Computed values

| formula | space group | case | method | remark | surface energy per unit area [J m-2] |
|---|---|---|---|---|---|
| FeCo2Zn | Fm-3m | (100) surface | r2SCAN meta-GGA | - | 2.2 |
| MoN | #62 | (101) surface plane, terminated by N over 2 Mo | r2SCAN meta-GGA | - | 2.3 |
| LiCr2Re2F15 | P6322 | (10-10) surface | r2SCAN+U | may be polar | 0.8 |
| YCu4Zn2 | #139 | (100) surface plane, film thickness 12.7 Å | r2SCAN meta-GGA | - | 1.5 |
| Cu3Al | Pmmn | (010) surface, ending in half a plane of CuAl over 2 Cu | r2SCAN meta-GGA | - | 1.7 |
| YbSbSe3 | #14 | (100) surface plane | r2SCAN+D4 | - | 0.2 |
| Y3Pd | #62 | (100) surface plane, film thickness 7.0 Å | MACE-MPA-0 (machine-learned potential) | - | 0.9 |
| TiNbCN | #12 | (110) surface plane, film thickness 7.8 Å | GGA-PBEsol | - | 2.5 |